DFT results

crystal  symmetry  system  method  result
C3H3N7O3  P-1  -1.6% equibiaxial strain in (100)  PET-MAD-S 1.6+D3(BJ) (machine-learned potential)  E_strain 0.481 meV per atom; average in-plane stress (tensile positive) -0.477 GPa
ScIn2S4  Imma  300 K  r2SCAN meta-GGA  50% thermal conductivity accumulation frequency at 100 nm grain size 45 1/cm; 90% thermal conductivity accumulation frequency at 100 nm grain size 174 1/cm
Np2Rh3Ir3  Pmmm  -  r2SCAN meta-GGA  ΔEf -0.54 eV atom⁻¹
TiNb6Rh2  C2/m  -  r2SCAN meta-GGA  zz component of the Ti electric-field-gradient tensor in its principal axis system 0.34 ×10²¹ V/m²; asymmetry parameter of the electric field gradient at Ti 0.77; abs(CQ) for Ti 2.04 MHz; frequency of the uppermost Ti NQR line 0.410 MHz; zz component of the Rh electric-field-gradient tensor in its principal axis system 7.30 ×10²¹ V/m²; asymmetry parameter of the electric field gradient at Rh 0.07